Zr2Co0.25Ir0.75 in I4/mcm, random solid solution / r²SCAN / mean magnitude of ms(Co) inside atomic spheres 0.89 μ_B